Computed values

Calculations on PbTe in Fm-3m with r2SCAN meta-GGA yield a unit cell volume (8 atoms) of 279.0 Å³. Calculations on half-Heusler ScAuSn with DFT (PBEsol) yield a unit cell volume (12 atoms) of 264.5 Å³ and a volume per atom of 22.04 Å³. Calculations on Ta7Ru6B8 in #175 with r2SCAN meta-GGA yield a unit cell volume of 243.8 Å³ and a number of formula units Z of 1. Calculations on TlPbBiF6 in #147 with r2SCAN meta-GGA yield a unit cell volume of 286.4 Å³ and a number of formula units Z of 2. Calculations on NaSrSb in #189 with r2SCAN meta-GGA yield a unit cell volume (9 atoms) of 287.0 Å³. With HSE06 hybrid DFT, we obtain for MgGa2O4 in #148 a unit cell volume (hexagonal axes) of 1663 Å³ and a number of atoms in the cell of 126. With MACE-MPA-0 (machine-learned potential), we obtain for SrCo2Ga2 in #70 a unit cell volume of 754.4 Å³ and a number of formula units Z of 8. With PET-MAD-S 1.6+D3(BJ) (machine-learned potential), we obtain for Janus SnSSe a unit cell volume (3 atoms) of 73.16 Å³. With r2SCAN meta-GGA, we obtain for Mg8AuAl2 in #71 a unit cell volume of 451.9 Å³, a number of formula units Z of 2 and a volume per atom of 20.54 Å³. Calculations on MnRu5Si4 in #123 with HSE06 hybrid DFT (remark: not the ground state) yield a unit cell volume (10 atoms) of 125.8 Å³ and a volume per atom of 12.58 Å³. With PBE+U, we obtain for fresnoite-type Rb2V3O8 a unit cell volume (Z = 2) of 475.8 Å³ and a volume per atom of 18.30 Å³. Calculations on MgCrO4 in #63 with r2SCAN+rVV10 yield a unit cell volume (Z = 4) of 283.4 Å³ and a volume per atom of 11.81 Å³. Calculations on Sr2RuNbO6 in P4/mmm with DFT (PBEsol) yield a unit cell volume (10 atoms) of 123.9 Å³. With PET-OMat-S (machine-learned potential), we obtain for BaSrNi2O6 in #225 a unit cell volume of 502.2 Å³ and a number of formula units Z of 4. Calculations on GeSi7C2 in P1 with DFT (PBEsol) (remark: doubtful: it relaxed to a cell whose proportions differ from the given one's by over 8%) yield a unit cell volume of 159.6 Å³ and a number of formula units Z of 1. With r2SCAN meta-GGA, we obtain for U2MoB6 in Pbam a unit cell volume of 391.7 Å³ and a number of formula units Z of 4.